Simulation summary

LiSn4Se5 (I4/m)
functional: r2SCAN+rVV10, from the optical spectrum
plasma energy of the free electrons: 3.40 eV

Li2PdGe (F-43m), wavelength: 633, thickness: 10
functional: r2SCAN, from the optical spectrum
plasma energy of the free electrons: 7.45 eV

Pr₄GaGe₃ (Pmm2, No. 25)
functional: r2SCAN, from the optical spectrum
plasma energy of the free electrons: 2.84 eV

CaNi₃ (R3̄m, No. 166)
functional: r2SCAN+rVV10, from the optical spectrum
plasma energy of the free electrons: 3.16 eV

ZrTiC (Imma, No. 74), wavelength: 633, thickness: 10
functional: PBEsol, from the optical spectrum
plasma energy of the free electrons: 2.28 eV

Ba₄SnSb (I4₁/amd, No. 141)
functional: r2SCAN+rVV10, from the optical spectrum
plasma energy of the free electrons: 1.87 eV

Sc₆Mg₂N (Fm3̄m, No. 225)
functional: r2SCAN, from the optical spectrum
plasma energy of the free electrons: 1.81 eV

Ba₄GaO (P2₁/m, No. 11)
functional: r2SCAN, from the optical spectrum
plasma energy of the free electrons: 1.46 eV

Lu₂Mo₂C₃ (C2/m, No. 12)
functional: r2SCAN, from the optical spectrum
plasma energy of the free electrons: 2.80 eV

Sc3GaN2 (P63/mmc)
functional: r2SCAN, from the optical spectrum
plasma energy of the free electrons: 4.01 eV

Mn₄GaAl₅ (P4/mmm, No. 123)
functional: r2SCAN, from the optical spectrum
plasma energy of the free electrons: 3.89 eV

Hf2CN (R-3m)
functional: r2SCAN, from the optical spectrum
plasma energy of the free electrons: 6.95 eV